When titanium orthosilicate in #63 is calculated with SevenNet-0 (machine-learned potential), the cell volume is 272.0 Å³, the number of formula units Z is 4 and the volume per atom is 11.33 Å³.